Simulation summary

| compound | space group | case | method | remark | result |
|---|---|---|---|---|---|
| Y2MgGe2 | P4/mbm | - | r²SCAN | - | d$_{NN}$(Ge–Ge) 2.52 Å; NN Mg–Ge separation 2.88 Å; NN Y–Ge separation 2.95 Å |
| tetragonal RuPd$_4$Al$_5$ | #123 | - | r²SCAN | - | interband imaginary permittivity ε″ at 3 eV 5.8; interband imaginary permittivity ε″ at 5 eV 5.9 |
| Ru4FeIr4 | I4/mmm | (101) surface, 10.2 Å film | r²SCAN | - | total magnetic moment per atom 0.37 μB per atom |
| cubic Cs$_2$SrNpO$_6$ | #225 | - | r²SCAN | - | enthalpy of formation -2.44 eV atom⁻¹ |
| Ca2GaRuO6 | P21/c | at 600 K | r²SCAN | - | frequency below which phonons contribute 50% of κ$_L$ 88 cm-1; frequency below which phonons contribute 90% of κ$_L$ 219 cm-1 |
| trigonal RbBaVF$_6$ | #156 | - | r²SCAN+U shifted to the HSE06 gap | - | refractive index at 589 nm (E ⊥ c) 1.57; refractive index along the c axis at 589 nm 1.54 |
| trigonal MgCd$_5$S$_5$Se | #156 | antimony replacing selenium, sublattice concentration 1/4 | mBJ | doubtful: the moment doesn't fit the electron count, so bands are partly filled on this k-mesh | total magnetization of the cell 0.778 μB; highest spin magnetic moment among all atomic sites 0.229 μB |
| monoclinic Sr$_2$PdSb$_2$ | #12 | - | r²SCAN+rVV10 | - | bulk modulus 49 GPa |